Simulation summary

- tetragonal Li2MgH4 in P4122, tetragonal: Boltzmann transport at a constant relaxation time (r²SCAN's bands fitted to HSE06's, with spin-orbit coupling) hole conductivity effective mass at p = 10²¹ cm⁻³ and 600 K 2.03 m0, thermoelectric power for 10²¹ holes/cm³ at 600 K assuming a constant relaxation time 179 μV/K, best-to-worst-axis S²σ ratio at 600 K, at the electron concentration that maximises the best-axis S²σ 1.0, best-to-worst-axis S²σ ratio at 600 K, at the hole concentration that maximizes the best-axis S²σ 1.2, N_v*K* (n-type, n = 10²¹ cm⁻³, T = 600 K) 2.9, hole complexity factor at 600 K and p = 10²¹ cm⁻³ 2.8